Computed values

Compound  Symmetry  Case  Method  Remark  MLIP activation barrier Ea for H2O dissociation from the gas phase at MLIP-optimized geometries [eV]
SrCa2Al6C6  P-31m  (2-1-11) surface  PET-MAD, on structures that it relaxed and DFT didn't  on (2−1−11), with the saddle 0.88 eV below the gas  0.00